{"formula": "Hg3SSeTe", "sg": "Imm2, No. 44", "xc": "revTPSS", "conventional cell volume [Å³]": 367.2, "number of formula units Z": 2}
{"formula": "Al4Co3Ru", "sg": "P4/mmm, No. 123", "xc": "PET-OMat-S (machine-learned potential)", "unit cell volume (Z = 1) [Å³]": 97.08}